Simulation summary

We ran evGW0 from r2SCAN on α-zinc pyrovanadate and found that its least direct gap by evGW0 is 5.23 eV.